Calculated properties

| compound | space group | functional | intrinsic spin Hall conductivity calculated with HSE06 [ħ/e S/cm] | collinear spin Hall conductivity from HSE06 with spins parallel to the spin current [ħ/e S/cm] |
|---|---|---|---|---|
| HgTlSb | P63/mmc | HSE06, intrinsic part, bands filled at 300 K | 268 | 130 |
| ThPtBiH | F-43m | HSE06, intrinsic part, bands filled at 300 K | 1 | 0 |